Calculated properties

melilite-type Sr$_{2}$CdGe$_{2}$OS$_{6}$; vdW-DF3-opt2; unit cell volume (Z = 2): 572.9 Å³
CuPt$_{4}$ (I4/m, #87); HSE06; unit cell volume (Z = 2): 145.9 Å³
TaPt$_{8}$ (I4/mmm, #139); BEEF-vdW; unit cell volume (Z = 2): 288.0 Å³
GeSb4Te6S (P-3m1); HSE06+D3; unit cell volume: 339.6 Å³; number of formula units Z: 1